{"formula": "Rb3Tl4Br7", "sg": "Cmmm", "xc": "r2SCAN+rVV10", "cell volume V (Z = 2) [Å³]": 898.8}
{"formula": "ordered SnS0.75Se0.25Te", "sg": "P3m1, trigonal", "xc": "r2SCAN+rVV10", "cell volume V (12 atoms) [Å³]": 320.3, "volume per atom [Å³]": 26.69}
{"formula": "Ti6NbAl5 intermetallic", "sg": "P2/m, monoclinic", "xc": "r²SCAN", "unit-cell volume [Å³]": 195.9, "number of atoms in the cell": 12}
{"formula": "hafnium nitride (Hf2N)", "sg": "P4_2/mnm, tetragonal", "xc": "PBEsol", "unit cell volume [Å³]": 90.94, "number of formula units Z": 2}
{"formula": "Ti4MnIr intermetallic", "sg": "P4/mmm, tetragonal", "xc": "r²SCAN", "cell volume V (Z = 1) [Å³]": 90.18}
{"formula": "U2SbN2", "sg": "I4/mmm, tetragonal", "xc": "r²SCAN", "conventional cell volume (10 atoms) [Å³]": 186.7, "volume per atom [Å³]": 18.67}
{"formula": "C14 Nb2Ni3Si", "xc": "PBEsol", "unit cell volume [Å³]": 152.1, "number of atoms in the cell": 12}
{"formula": "YNi2Al2 intermetallic", "sg": "I4/mmm, tetragonal", "xc": "r²SCAN", "cell volume V [Å³]": 161.3, "number of atoms in the cell": 10, "volume per atom [Å³]": 16.13}
{"formula": "Ru6Cd5P", "sg": "Immm", "xc": "MACE-MPA-0 (machine-learned potential)", "unit cell volume [Å³]": 397.2, "number of formula units Z": 2}
{"formula": "W3Ge2Si4", "sg": "Cm, monoclinic", "xc": "PET-OMat-S (machine-learned potential)", "unit cell volume [Å³]": 256.2, "number of formula units Z": 2, "volume per atom [Å³]": 14.23}
{"formula": "XeF2", "sg": "I4/mmm, tetragonal", "xc": "rVV10", "volume of the unit cell [Å³]": 123.5, "number of formula units Z": 2, "volume per atom [Å³]": 20.58}
{"formula": "cadmium tin lead chloride (CdSnPbCl6)", "sg": "P312, trigonal", "xc": "r²SCAN", "volume of the conventional unit cell (Z = 1) [Å³]": 256.9}
{"formula": "rubidium lithium arsenide (Rb2LiAs)", "sg": "Cmcm, orthorhombic", "xc": "r2SCAN+rVV10", "unit cell volume (Z = 4) [Å³]": 529.6}
{"formula": "RuBi4Cl2", "sg": "I4/m", "xc": "r2SCAN+D3(BJ)", "unit cell volume (28 atoms) [Å³]": 828.2}
{"formula": "Ni2AuCu3 intermetallic", "sg": "P4/mmm, tetragonal", "xc": "PBEsol", "unit cell volume [Å³]": 71.54, "number of formula units Z": 1}
{"formula": "copper bismuth oxide (Cu4Bi2O)", "sg": "P1, triclinic", "xc": "r2SCAN+rVV10", "unit cell volume [Å³]": 1274, "number of atoms in the cell": 77}
{"formula": "MgGa2", "sg": "I4/mmm", "xc": "LDA", "cell volume V (6 atoms) [Å³]": 108.7, "volume per atom [Å³]": 18.11}
{"formula": "Zn2(BO3)(OH)", "sg": "P2_1, monoclinic", "xc": "r²SCAN", "volume of the conventional unit cell (Z = 2) [Å³]": 188.0}
{"formula": "PtNi2PdGe2Si2", "sg": "Pm, monoclinic", "xc": "PET-OMat-S (machine-learned potential)", "unit-cell volume (8 atoms) [Å³]": 115.7}
{"formula": "InGaAl2N4", "sg": "P-4m2", "xc": "LDA", "cell volume [Å³]": 92.61, "number of atoms in the cell": 8}
{"formula": "A15 Ta3Si", "sg": "Pm-3n, cubic", "xc": "MS1", "cell volume [Å³]": 130.5, "number of formula units Z": 2}
{"formula": "Hf4N3", "sg": "R3m", "xc": "r²SCAN", "unit-cell volume (hexagonal axes) [Å³]": 278.0, "number of formula units Z": 3}
{"formula": "B3 BeTe", "xc": "PBE", "cell volume [Å³]": 181.7, "number of formula units Z": 4}
{"formula": "V6MnGa", "sg": "Pm-3", "xc": "r²SCAN", "unit cell volume (Z = 1) [Å³]": 105.4, "volume per atom [Å³]": 13.18}